Computed values

* hexagonal Ru6VW [No. 187]: PET-MAD-S 1.6 (machine-learned potential) unit-cell volume 110.2 Å³, number of atoms in the cell 8